First-principles data

PET-OMAD-S (machine-learned potential) run on HfTaMo₂Ge₂ (space group P4mm, tetragonal) finished: volume of the unit cell = 98.34 Å³, number of formula units Z = 1
rVV10 run on TaVSn₂Se₈ (space group P1̄, triclinic) finished: unit cell volume (Z = 1) = 300.4 Å³
DFT-r2SCAN run on ordered Ba₀.₅Sr₀.₅CeO₃ (space group Pmn2₁, orthorhombic) finished: unit cell volume = 331.2 Å³, number of atoms in the cell = 20
r2SCAN+rVV10 run on ScMgSbTe (space group P6₃mc, hexagonal) finished: unit cell volume = 207.8 Å³, number of formula units Z = 2, volume per atom = 25.97 Å³
DFT (LDA) run on PbO (space group P63mc) finished: volume of the unit cell = 159.3 Å³, number of formula units Z = 4, volume per atom = 19.91 Å³
DFT-r2SCAN run on ScZrNiC₃ (space group P4/nmm, tetragonal) finished: volume of the conventional unit cell (12 atoms) = 134.2 Å³
PBE+U run on EuPd₂C₂ (space group Fddd, orthorhombic) finished: unit cell volume (40 atoms) = 608.0 Å³
PBE+D3(BJ) run on CdSnO2 (space group P4/nmm) finished: unit cell volume = 129.9 Å³, number of formula units Z = 2
PET-OMAD-S+D3(BJ) (machine-learned potential) run on GaAlSb₂ (space group R3m, rhombohedral) finished: unit cell volume (hexagonal axes) = 334.3 Å³, number of formula units Z = 3
DFT-PBEsol run on KNa₂AgO₂ (space group I4/mmm, tetragonal) finished: volume of the conventional unit cell (Z = 2) = 208.2 Å³
DFT-r2SCAN run on ordered HfW₀.₅Mo₁.₅N₃ (space group P3m1, trigonal) finished: unit cell volume = 127.0 Å³, number of atoms in the cell = 12
r2SCAN+D4 run on C₆H₆Al₂F₂O₄ (space group P1̄, triclinic) finished: volume of the unit cell = 205.2 Å³, number of atoms in the cell = 20, volume per atom = 10.26 Å³
DFT-PBEsol run on RhAl4Ge (space group I41/amd) finished: conventional cell volume (Z = 4) = 417.6 Å³
DFT-PBEsol run on L21 ScNi₂Ga finished: unit cell volume (16 atoms) = 212.0 Å³
DFT-r2SCAN run on SrCa₂BN₃ (space group P4/mmm, tetragonal) finished: volume of the unit cell (Z = 1) = 110.7 Å³, volume per atom = 15.81 Å³
DFT (LDA) run on Sc₃InN₄ (space group Cmmm, orthorhombic) finished: volume of the unit cell = 180.3 Å³, number of formula units Z = 2, volume per atom = 11.27 Å³
DFT-PBEsol run on Sr₂IrCd₂ (space group C2/m, monoclinic) finished: cell volume = 548.6 Å³, number of atoms in the cell = 20
DFT-r2SCAN run on BaAuAgGe₂ (space group I4̄m2, tetragonal) finished: unit cell volume (Z = 2) = 228.3 Å³, volume per atom = 22.83 Å³
PET-MAD-S 1.6 (machine-learned potential) run on InGaSe2 (space group P4/mmm) finished: unit-cell volume = 92.17 Å³, number of atoms in the cell = 4
DFT-PBE run on SrSnCrNbO₆ (space group F4̄3m, cubic) (remark: not the ground state) finished: cell volume V (Z = 4) = 501.2 Å³, volume per atom = 12.53 Å³
PET-OMat-S (machine-learned potential) run on Hf₂TiSiGe (space group Pmc2₁, orthorhombic) finished: unit cell volume = 176.8 Å³, number of formula units Z = 2
SevenNet-l3i5 (machine-learned potential) run on PtNi₃GeSi₃ (space group Pm, monoclinic) finished: volume of the conventional unit cell (8 atoms) = 106.2 Å³
r2SCAN+D3(BJ) run on Hf₂TaReS₄Se₄ (space group C2/m, monoclinic) finished: unit cell volume = 514.8 Å³, number of formula units Z = 2, volume per atom = 21.45 Å³
DFT (LDA) run on ReMoS₃Se (space group P3m1, trigonal) finished: unit-cell volume (Z = 1) = 104.7 Å³
r2SCAN+rVV10 run on TlAg₂InTe₄ (space group I4̄, tetragonal) finished: unit-cell volume = 544.0 Å³, number of atoms in the cell = 16
DFT-PBEsol run on Y9Al3SO2 (space group P-3m1) finished: unit cell volume = 332.4 Å³, number of formula units Z = 1
DFT-r2SCAN run on MoCoNi₂ (space group Cmcm, orthorhombic) finished: unit cell volume = 182.8 Å³, number of atoms in the cell = 16
r2SCAN+rVV10 run on GaSiAsS (space group P3m1, trigonal) finished: cell volume = 89.68 Å³, number of formula units Z = 1
N12 run on ordered Mg₀.₂Hg₀.₈Se₀.₄Te₀.₆ (space group I4̄m2, tetragonal) finished: unit cell volume (20 atoms) = 651.4 Å³
DFT-PBEsol run on MgHfIrTl (space group F-43m) finished: volume of the conventional unit cell (Z = 4) = 284.2 Å³
DFT-r2SCAN run on KAgCl₂ (space group P4̄m2, tetragonal) (remark: doubtful) finished: unit cell volume (Z = 1) = 106.5 Å³
MACE-MPA-0 (machine-learned potential) run on Ca₂LiIn₃Al₄ (space group P4̄m2, tetragonal) finished: cell volume = 236.1 Å³, number of formula units Z = 1, volume per atom = 23.61 Å³